Calculated properties

O1 Pd1 Ti3 (space group Pm-3m, cubic)
functional: r2SCAN+rVV10
unit cell volume (Z = 1): 67.50 Å³

K2 Mg1 S2 (space group Ibam, orthorhombic)
functional: r2SCAN+rVV10
cell volume: 541.8 Å³
number of atoms in the cell: 20

Sc2 Zn6 Zr1 (space group P6/mmm, hexagonal)
functional: r2SCAN
volume of the conventional unit cell (Z = 1): 153.6 Å³

Ag1 F4 Pt1 (space group C2/m, monoclinic)
functional: PBEsol
volume of the conventional unit cell (12 atoms): 181.5 Å³

PtCu (space group C2)
functional: SevenNet-0 (machine-learned potential)
unit cell volume: 223.9 Å³
number of formula units Z: 8

Ba1 Cd1 Ir1 Zn6 (space group P3m1, trigonal)
functional: PBEsol
unit-cell volume (9 atoms): 163.1 Å³

Ga3NP2 (space group Imm2)
functional: LDA
unit cell volume: 201.3 Å³
number of atoms in the cell: 12

Be1 Se2 Te3 Zn4 (space group R3m, rhombohedral)
functional: HSE06
volume of the unit cell (hexagonal axes): 757.6 Å³
number of atoms in the cell: 30